Calculated properties

r²SCAN run on NbFeGe (Amm2, #38), V_Ge[0], lattice site 2a (0 0 0.59), μ_Ge at the Ge-rich limit finished: formation enthalpy = 2.02 eV
SevenNet-0 (machine-learned potential) run on Nb2VWC3 (R3m), neutral C vacancy (site 3 of 3), 28-atom cell, from the pure elements finished: formation enthalpy = 1.52 eV
HSE run on Sr2OsO6 (P-3, #147), V_Sr[0], 27-atom host supercell, chemical potentials taken from the elemental phases (remark: doubtful: it includes the strain energy of another functional's geometry) finished: formation enthalpy = 6.77 eV
HSE run on In8Te2Se3S3, In_Se[0] (site 2 of 3) in a sheet, 32-atom host supercell, chemical potentials taken from the elemental phases (remark: doubtful: it includes the strain energy of another functional's geometry) finished: formation enthalpy = 2.83 eV
DFT-LDA run on Ti5Ni4P4 (P-1, #2), V_Ti[0] (11-fold site), 26-atom host supercell, chemical potentials taken from the elemental phases (remark: doubtful: it includes the strain energy of another functional's geometry) finished: formation enthalpy = 3.78 eV
PET-OMAD-S (machine-learned potential) run on BaMg9Al3 (P-1, #2), V_Al[0] (next to 10 Mg), 26-atom host supercell, chemical potentials taken from the elemental phases finished: formation enthalpy = 0.69 eV
r²SCAN run on ordered GeS0.25Se0.75 (Pc, #7), Se_S[0], 32-atom host supercell, chemical potentials taken from the elemental phases (remark: doubtful: it includes the strain energy of another functional's geometry) finished: formation enthalpy = 0.13 eV
r²SCAN run on orthorhombic copper germanium selenide, V_Cu[0], μ_Cu at the Cu-rich limit finished: formation enthalpy = 0.29 eV
r2SCAN+SOC run on Pd15AuSn4 (P4/mmm, #123), V_Pd[0] (site 1 of 6), 40-atom host supercell, chemical potentials taken from the elemental phases (remark: doubtful: it includes the strain energy of another functional's geometry) finished: formation enthalpy = 1.16 eV
r²SCAN run on Zr6PtSn (Pm-3), neutral Zr vacancy, Zr-rich finished: formation enthalpy = 2.23 eV
PET-OMAD-S (machine-learned potential) run on Ge8SiC (Imm2), neutral C vacancy, 50-atom cell, from the pure elements finished: formation enthalpy = -1.41 eV
PET-OMat-S (machine-learned potential) run on Si5C (P2/m, #10), He_i[0], C-rich case, periodic cell with 24 atoms finished: formation enthalpy = 1.10 eV